Computed values

With r²SCAN, we obtain for ThMnAl intermetallic (Amm2) a density of 8.29 g/cm³, an energy above competing phases of 32 meV/atom, a cohesive energy of 4.52 eV/atom and a states at Fermi level of 0.82 per eV per atom.
Calculations on calcium nickel arsenide (CaNi4As2) (P4_2/mnm) with r²SCAN+rVV10 yield a density of 7.31 g/cm³, a cohesive energy of 4.54 eV/atom and a states at Fermi level of 0.69 per eV per atom.
Calculations on Li4Sr intermetallic (I4/mmm) with r²SCAN yield a density of 1.33 g/cm³, an energy above competing phases of 44 meV/atom, a cohesive energy of 1.58 eV/atom and a states at Fermi level of 0.57 per eV per atom.
Calculations on scandium nickel silicide (ScNiSi) (F-43m) with GGA-PBE yield a density of 4.44 g/cm³, an energy above competing phases of 246 meV/atom, a cohesive energy of 5.13 eV/atom and a states at Fermi level of 1.22 per eV per atom.
Calculations on RbCeTe2 (R-3m) with r²SCAN yield a density of 4.90 g/cm³, an energy above competing phases of -144 meV/atom and a cohesive energy of 4.02 eV/atom.
As measured, ZrFe2 (Fd-3m) has a density of 7614 kg/m³ (C15 Laves, polycrystal, X-ray density). With r²SCAN, we obtain for C15 ZrFe2 a density of 7.53 g/cm³, an energy above competing phases of -86 meV/atom, a cohesive energy of 5.21 eV/atom and a states at Fermi level of 0.60 per eV per atom.
With r²SCAN+U+rVV10, we obtain for Aurivillius phase Bi2CoO2F4 (I4/mmm) a density of 8.27 g/cm³ and an energy above competing phases of 31 meV/atom.
Calculations on Mg2PtIn2 (Pn-3m) with GGA-PBE yield a density of 6.35 g/cm³, an energy above competing phases of 141 meV/atom, a cohesive energy of 2.91 eV/atom and a states at Fermi level of 0.61 per eV per atom.
With r²SCAN, we obtain for AuSnF6 (P-1) a density of 5.97 g/cm³, an energy above competing phases of 18 meV/atom and a cohesive energy of 3.51 eV/atom.
Experimentally, V3Sb (Pm-3n) has a = 4.932 Å (A15). With GGA-PBEsol, we obtain for A15 V3Sb a density of 7.878 g/cm³, a mean distance to the nearest neighbour of 2.509 Å, a lattice constant a of 4.874 Å and a mean distance from the V site to its 14 nearest neighbours of 2.832 Å.
With r²SCAN, we obtain for potassium magnesium manganese antimonide (KMgMnSb2) (I-4m2) a density of 4.12 g/cm³, an energy above competing phases of 68 meV/atom, a cohesive energy of 2.65 eV/atom and a states at Fermi level of 0.25 per eV per atom.
With r²SCAN+rVV10, we obtain for cesium barium magnesium chloride (Cs2BaMgCl6) (Fm-3m) a density of 3.30 g/cm³, an energy above competing phases of 50 meV/atom and a cohesive energy of 3.85 eV/atom.
Calculations on NaAs2O3Cl (P6mm) with r²SCAN+rVV10 yield a density of 3.33 g/cm³ and a cohesive energy of 3.97 eV/atom.
With r²SCAN, we obtain for LiMn2BO4 (Pc) a density of 4.04 g/cm³, an energy above competing phases of 35 meV/atom and a cohesive energy of 5.40 eV/atom.
Calculations on Mn3Ru3Si2P (P-62m) with r²SCAN yield a density of 7.63 g/cm³, an energy above competing phases of 1 meV/atom, a cohesive energy of 5.17 eV/atom and a states at Fermi level of 0.41 per eV per atom.
Calculations on Li2AuF6 (P42/mnm) with r²SCAN yield a density of 5.19 g/cm³ and a cohesive energy of 3.34 eV/atom.